According to HSE06, F in an interstitial position adjacent to substitutional N on the O site in InGaZnO4 (indium gallium zinc oxide) [P2/m, No. 10] (an ordered alloy) (remark: N_O–F_i can rearrange into a lower defect; shallow levels aren't counted) has a lowest charge at which the defect is stable of -2 e. At the r²SCAN level, ScCoIrSn [F-43m, No. 216] shows a K_0 of 161 GPa. According to r²SCAN, CaCuSi2 [P2_1/m, No. 11] has a color coordinate L* of 73, an a* value of 0.00, a b* of -2 and a chroma (C*_ab) of 2. At the r²SCAN level, MgScCrS4 [Imma, No. 74] shows a Pugh's ratio B/G of 2.60, a P-wave velocity V_P of 6.42 km s⁻¹, a shear wave velocity of 3.24 km s⁻¹, an average sound speed v_avg of 3.63 km s⁻¹, a T_D of 397 K and a minimum lattice contribution to the thermal conductivity of 0.97 W m-1 K-1.